Calculated properties

| Compound | Symmetry | System | Theory | Energy relative to the unstrained cell [meV/atom] | Shear stress [GPa] |
|---|---|---|---|---|---|
| In₃GaTe₂Se₂ | #160 | sheared by +2.25% between the [11̄00] and [112̄0] axes | PET-MAD-S 1.6+D3(BJ) (machine-learned potential) | 0.941 | 0.464 |